Simulation summary

According to PET-OMat-S (machine-learned potential), In5P3As2 (space group Cm, No. 8) has a unit-cell volume of 553.5 Å³ and a number of formula units Z of 2. According to PBEsol, Ca2Zr3S8 (space group R-3m, No. 166) has a unit-cell volume (hexagonal axes) of 918.8 Å³ and a number of atoms in the cell of 39. According to revTPSS, CdHgSeTe (space group Pmm2) has a unit-cell volume of 129.7 Å³ and a number of formula units Z of 1. At the r2SCAN+rVV10 level, ZnBe2Te3 (space group Imm2, No. 44) shows a unit-cell volume of 290.2 Å³ and a number of formula units Z of 2. At the r2SCAN+U level, bismuth cobaltite (space group Pcca, No. 54) shows a unit-cell volume of 276.4 Å³ and a number of atoms in the cell of 20. At the r2SCAN level, NaTiHg (space group P2_1/c, No. 14) shows a unit-cell volume of 1614 Å³, a number of formula units Z of 24 and a volume per atom of 22.42 Å³. According to RPBE, Mn2BiBr (space group P3m1, No. 156) has a unit-cell volume of 106.0 Å³ and a number of atoms in the cell of 4. According to PET-OMAD-S (machine-learned potential), RbK3Se2 (space group P-4m2, No. 115) has a unit-cell volume of 228.4 Å³, a number of formula units Z of 1 and a volume per atom of 38.06 Å³. At the PBE+D3(BJ) level, W3SnS8 (space group Imm2, No. 44) shows a unit-cell volume of 449.6 Å³ and a number of atoms in the cell of 24. At the r2SCAN level, V3BC (space group Cmcm, No. 63) shows a unit-cell volume (Z = 4) of 202.2 Å³ and a volume per atom of 10.11 Å³. According to LDA, NaYSe2 (space group R-3m, No. 166) has a unit-cell volume (hexagonal axes, 12 atoms) of 288.0 Å³. According to LDA, diplatinum silicide (space group I4/mmm, No. 139) has a unit-cell volume of 90.21 Å³ and a number of formula units Z of 2. At the LDA level, Ba4Ca2HfO8 (space group I4/mmm, No. 139) shows a unit-cell volume (Z = 2) of 546.1 Å³. According to EAM (force field), CoCu (space group Pm-3m) has a unit-cell volume (2 atoms) of 23.36 Å³ and a volume per atom of 11.68 Å³. According to r2SCAN, Hf6RhTe2 (space group P-62m, No. 189) has a unit-cell volume (9 atoms) of 188.0 Å³. According to PBE0, thortveitite (scandium disilicate) (space group C2/m, No. 12) has a unit-cell volume of 252.6 Å³ and a number of formula units Z of 2.